DFT-PBEsol gives As2BeRb4 (space group R-3m) an orientationally averaged effective hole mass (harmonic average) of 1.653 m₀, a Voigt–Reuss–Hill shear modulus of 7.04 GPa, a Hill-averaged Young's modulus of 18.32 GPa, a second-order elastic constant C11 of 27.01 GPa and a second-order elastic constant C12 of 10.48 GPa.
r2SCAN+rVV10 predicts that Al2S6SiSr (space group C2/c) has an electron DOS mass mde of 1.2 m₀, an effective density of states in the conduction band at room temperature of 3.4e+19 cm^-3, an E_CB2 − E_CB1 of 0.47 eV, a hole eff. mass of 1.1 m₀, an effective hole mass for density of states calculations of 1.3 m₀ and a Nv at room temperature of 3.6e+19 cm^-3.
r2SCAN+rVV10 gives the (101) HgMg2Se3 surface (space group Cc) a surface energy γ of 0.5 J/m2.
DFT-HSE06 gives AlB3N4 (space group Cm) a calculated min. direct gap of 4.360 eV and an orientationally averaged effective hole mass (harmonic average) of 1.442 m₀.
HSEsol gives N2NbV (space group Pmm2) (3/3 superlattice) a calculated band gap of 0.0 eV.
DFT-PBEsol predicts that BaCa2SSe2 (space group Imm2) has an average high-frequency dielectric constant of 5.568 and a mean long-wavelength refractive index of 2.360.
DFT-r2SCAN gives AlTeY2 (space group Cmcm) a bulk modulus of 65 GPa.
DFT-r2SCAN gives zinc-blende gallium nitride (space group F-43m) (+3% equibiaxial strain in (110)) a calculated density of 5.811 g/cm³, a mean nearest-neighbor separation of 1.967 Å, a d_min(Ga–first shell) of 1.967 Å, a distance from gallium to the furthest atom in its first coordination sphere of 1.996 Å and a relative change in the (110) interplanar spacing of -1.410 %. As measured, unstrained GaN (zincblende, F-43m) has a density of 6.095 g/cm³.
DFT-r2SCAN predicts that zirconium phosphate sulfate (space group Cc) has a shear modulus G of 32.3 GPa, a Young's modulus E of 84.8 GPa, a Poisson's ratio of 0.31, a calculated density of 2.97 g/cm³, an incompressibility K of 59.5 GPa and a universal anisotropy index A^U of 2.4.
r2SCAN+U shifted to the HSE06 gap gives BiCr2CuO8 (space group I-4m2) a calculated onset–gap separation (E_onset − E_gap) of 0.01 eV, an absorption threshold for vertical transitions at α = 10 μm⁻¹ of 1.69 eV, a direct optical absorption coefficient α at λ = 589 nm of 9.1 per μm and a maximum theoretical PV efficiency for a 0.5-micrometer-thick absorber (direct absorption only) of 32.6 %.
r2SCAN+rVV10 gives C28H30N4NiO8 (space group P-1) an avg. Bader charge (N) of -1.33 e, an avg. Bader charge (H) of 0.20 e, an avg. Bader charge (Ni) of 1.33 e, an avg. Bader charge (C) of 0.29 e and an avg. Bader charge (O) of -1.26 e.
r2SCAN+rVV10 gives Ba3Br8Eu (space group I4/mmm) an avg. Bader charge (Ba) of 1.58 e, an avg. Bader charge (Eu) of 1.58 e and an avg. Bader charge (Br) of -0.79 e.
DFT-r2SCAN gives CoCu14In (space group Amm2) a 3d orbital population per Co atom (occupied states) of 7.9, a barycentre of the filled part of the Co 3d band referenced to the Fermi energy of -2.02 eV, a 3d orbital population per Cu atom (occupied states) of 9.8, a barycentre of the filled part of the Cu 3d band referenced to the Fermi energy of -2.99 eV, a 5s orbital population per In atom (occupied states) of 1.3 and a barycentre of the filled part of the In 5s band referenced to the Fermi energy of -6.86 eV.
DFT-r2SCAN gives Sn5GeSi3C (space group Cm) (at 1.5 GPa) a lowest ω_opt(Γ) (< 0 if imaginary) of 53.79 cm⁻¹.
DFT-r2SCAN predicts that GaSb3SnZn (space group Imm2) has a bandwidth of hyperbolic dispersion of 0.00 eV, a C*ab of 4, a perceptual lightness L* of 70, a CIE a* of 1, a b* value of -4 and a solar absorptance of a flat surface of 57 %.
r2SCAN+rVV10 predicts that K3Pr2HoTe6 (space group C2/m) (remark: 4f levels left out) has an energy above the convex hull of 4 meV per atom, a calculated density of 5.05 g/cm³ and a formation energy with SOC of -1.648 eV per atom.